RhPd (P-3m1), (10-11) surface, 9.1 Å film by TM -> mean density of states in a window of roughly ±0.2 eV centred on EF 1.872 states/eV per atom